First-principles data

[DFT (PBE)] BrClCu2 (space group P3m1): conventional cell volume (12 atoms) = 262.8 Å³, volume per atom = 21.90 Å³
[DFT (r2SCAN)] AgRh5S8 (space group F-43m): conventional cell volume (Z = 4) = 993.4 Å³
[SevenNet-l3i5 (machine-learned potential)] PdAuAgIn (space group I-4m2): conventional cell volume (8 atoms) = 143.7 Å³
[DFT (r2SCAN)] GeHfPd (space group P21/m): conventional cell volume (Z = 6) = 301.9 Å³
[DFT (PBEsol)] rhombohedral Ba2BiO6Ta: conventional cell volume (hexagonal axes) = 466.3 Å³, number of formula units Z = 3
[DFT (PBEsol)] RhSn (space group P63/mmc): conventional cell volume = 75.01 Å³, number of atoms in the cell = 4
[PET-OMat-S (machine-learned potential)] IrLaSi3 (space group I4mm): conventional cell volume (10 atoms) = 182.8 Å³
[LAK] BrIK2 (space group P4/mmm): conventional cell volume = 159.8 Å³, number of formula units Z = 1